DFT results

r2SCAN run on glassy Ti₀.₅₆Zr₀.₃₂Al₀.₁₂ (remark: a learned potential made the glass; some cells are partly ordered) finished: harmonic heat capacity (500 K) = 0.411 J/(g K), harmonic heat capacity (600 K) = 0.414 J/(g K)
r2SCAN+rVV10 run on La₃AuN in P4/mbm finished: volume = 25 Å³ per atom
HSE06 + SOC run on BaCuSeF in P4/nmm, hole carriers finished: Seebeck coefficient at 600 K (doping 1e+18 per cm³) = 630 μV/K, Seebeck coefficient at 600 K (doping 1e+19 per cm³) = 432 μV/K, Seebeck coefficient at 600 K (doping 1e+20 per cm³) = 242 μV/K, Seebeck coefficient at 600 K (doping 1e+21 per cm³) = 94 μV/K
r2SCAN run on BiMg₂AlO₆ in R3 finished: calculated least direct gap = 2.21 eV, calculated band gap with spin-orbit coupling = 2.15 eV